{"compound": "Zr2Ru5Si3", "space_group": "R-3m", "method": "DFT (r2SCAN)", "average volume per atom [Å3/atom]": 14.2}
{"compound": "Cd4SeTeS2", "space_group": "Amm2", "system": "+0.8% biaxial strain in the (100) plane", "method": "DFT (LDA)", "average volume per atom [Å3/atom]": 27.5}
{"compound": "Pd2Cu5Ga", "space_group": "P4/mmm", "method": "DFT (r2SCAN)", "average volume per atom [Å3/atom]": 12.7}
{"compound": "In5Ge3", "space_group": "P21/c", "method": "DFT (r2SCAN)", "average volume per atom [Å3/atom]": 25.6}
{"compound": "Pd5Zn", "space_group": "C2/m", "method": "MACE-MPA-0 (machine-learned potential)", "average volume per atom [Å3/atom]": 15.2}
{"compound": "Ta5NbN10", "space_group": "Amm2", "method": "PET-OMat-S (machine-learned potential)", "average volume per atom [Å3/atom]": 13.1}
{"compound": "Be2CdZn2Te5", "space_group": "I-4m2", "method": "hybrid DFT (HSE06)", "average volume per atom [Å3/atom]": 27.4}
{"compound": "Pb0.255Sr0.745S", "space_group": "Fm-3m", "system": "random alloy", "method": "r²SCAN+rVV10", "average volume per atom [Å3/atom]": 27.0}